Calculations on YCoH4 (Cmcm) with DFT-PBEsol yield a unit cell volume of 188.6 Å³ and a number of formula units Z of 4.

With DFT (r2SCAN), we obtain for rhombohedral CaGa2As2O7 (R32) a unit cell volume (hexagonal axes) of 546.8 Å³ and a number of formula units Z of 3.